DFT results

Calculations on MgZnO2 (Cm) with MACE-MPA-0 (machine-learned potential) yield a unit cell volume of 196.0 Å³ and a number of formula units Z of 4.

With DFT-r2SCAN, we obtain for V3WC3 (I-43m) a unit cell volume of 570.6 Å³ and a number of formula units Z of 8.

Calculations on Pt5PdGe2Si (Amm2) with DFT-PBEsol yield a unit cell volume (18 atoms) of 266.8 Å³ and a volume per atom of 14.82 Å³.

Calculations on ullmannite-type PdSbS (P213) with r²SCAN+rVV10 yield a unit cell volume (Z = 4) of 239.9 Å³.

With DFT-r2SCAN, we obtain for PbBiO2Br (I4mm) a unit cell volume (10 atoms) of 207.7 Å³.

Calculations on In2O3 (P-3m1) with DFT-PBEsol yield a unit cell volume (Z = 1) of 61.79 Å³ and a volume per atom of 12.36 Å³.

Calculations on Ru2GeSi (P21/m) with DFT-PBEsol yield a unit cell volume (8 atoms) of 111.1 Å³.

With DFT-PBEsol, we obtain for chalcopyrite ZnGeAs2 a unit cell volume of 357.7 Å³, a number of atoms in the cell of 16 and a volume per atom of 22.36 Å³.

With MACE-MPA-0 (machine-learned potential), we obtain for TaSi3C4 (Amm2) a unit cell volume (Z = 2) of 185.4 Å³.

Calculations on Rb4Hg3Sn3F18 (C2/m) with r²SCAN+rVV10 yield a unit cell volume (56 atoms) of 944.7 Å³ and a volume per atom of 16.87 Å³.

Calculations on Au2Cu2SnSb (I4mm) with MS1 yield a unit cell volume (12 atoms) of 214.5 Å³.

Calculations on Ta4Co2N (Fd-3m) with DFT-r2SCAN yield a unit cell volume (112 atoms) of 1540 Å³.

Calculations on TiMoN (C2/c) with DFT-PBE yield a unit cell volume (Z = 4) of 146.2 Å³.

With r²SCAN+U, we obtain for LiFeP2O7 (P-1) a unit cell volume (Z = 2) of 204.8 Å³.

Calculations on InGaO (Pmma) with DFT-r2SCAN yield a unit cell volume of 110.5 Å³ and a number of atoms in the cell of 6.

With DFT-PBEsol, we obtain for LiLaTe2 (R-3m) a unit cell volume (hexagonal axes) of 363.6 Å³ and a number of formula units Z of 3.

Calculations on Ni3AuSb8 (R-3) with DFT-r2SCAN yield a unit cell volume (hexagonal axes, Z = 3) of 777.8 Å³.

With DFT-PBEsol, we obtain for SrCa2O3 (P-3m1) a unit cell volume of 88.10 Å³, a number of formula units Z of 1 and a volume per atom of 14.68 Å³.

Calculations on TaRuN2 (Pmma) with DFT-PBEsol yield a unit cell volume (Z = 2) of 80.09 Å³.

Calculations on 6H-CaAlSi with DFT-PBEsol yield a unit cell volume of 388.6 Å³, a number of atoms in the cell of 18 and a volume per atom of 21.59 Å³.

With DFT-PBEsol, we obtain for In2SnN (P63/mmc) a unit cell volume (8 atoms) of 157.7 Å³ and a volume per atom of 19.71 Å³.

With PET-OMat-S (machine-learned potential), we obtain for Sc2IrAg (Immm) a unit cell volume (8 atoms) of 146.3 Å³.

With HSE06+D3, we obtain for BaIn2As2 (P63/mmc) a unit cell volume of 286.8 Å³, a number of formula units Z of 2 and a volume per atom of 28.68 Å³.

With r²SCAN+rVV10, we obtain for Li4GeO4 (C2) a unit cell volume of 172.1 Å³, a number of atoms in the cell of 18 and a volume per atom of 9.560 Å³.